formula & symmetry & case & functional & remark & result & lab value \\
\hline
Tl2Cu2SeS3 & C2 & - & DFT-r2SCAN & - & average atomic basin volume of thallium from Bader analysis 25.0 Å³; average atomic basin volume of copper from Bader analysis 14.4 Å³; average atomic basin volume of selenium from Bader analysis 29.2 Å³; average atomic basin volume of sulfur from Bader analysis 25.6 Å³ & - \\
ZrHfO$_{4}$ & I4$_{1}$/a, tetragonal & holes & HSE06 + SOC & - & thermoelectric power at 900 K and a carrier density of 1e+18 cm⁻³ 899 uV/K; thermoelectric power at 900 K and a carrier density of 1e+19 cm⁻³ 701 uV/K; thermoelectric power at 900 K and a carrier density of 1e+20 cm⁻³ 502 uV/K; thermoelectric power at 900 K and a carrier density of 1e+21 cm⁻³ 305 uV/K & - \\
Fm-3m Cu(100) on Fm-3m ZrO2(111), fit 3 & - & - & r²SCAN+rVV10 with HSE06 band edges & this method failed a lab check: a barrier's change between two metals on one substrate & φ$_{Bn}$ 1.00 eV; φ$_{Bp}$ 3.99 eV & Cu on ZrO2: Schottky barrier for electrons = 3.25 eV (ALD film on (100) Si, internal photoemission) \\
tetragonal Al$_{3}$Fe & P4$_{2}$/mnm, tetragonal & (1 0 1) surface, terminated by Fe over Al, from the bulk band edges & DFT-r2SCAN & - & surface ionization energy 4.94 eV & - \\
double perovskite RuHoSr$_{2}$O$_{6}$ & - & absolute temperature 600 K & DFT-r2SCAN & - & 100 × F$_{cubic}$/F$_{harmonic}$ at classical thermal displacements 21; percent of heat-carrying phonon scattering due to four-phonon processes 17; percentage contribution of tunneling to thermal conductivity 30 & - \\
SrCaCo(PO4)2 & P-1 & - & r²SCAN+U shifted to the HSE06 gap & - & real part of the refractive index at 589 nm with the electric field 7° off the b axis 1.68; index of refraction at 589 nm along a principal axis tilted 37° from a 1.70; index of refraction at 589 nm along a principal axis tilted 56° from a 1.71 & - \\
monoclinic UTl$_{2}$SbTe$_{4}$ & P2/m, monoclinic & - & r²SCAN+rVV10 & - & shortest Sb–Te bond length 3.11 Å; shortest U–Te bond length 3.15 Å; shortest Tl–Te bond length 3.40 Å & - \\
orthorhombic Zr$_{3}$GeAs$_{2}$ & Immm, orthorhombic & - & DFT-r2SCAN & - & position of the reflectivity dip 720 nm; reflectivity at the bottom of the spectral dip 39 % & - \\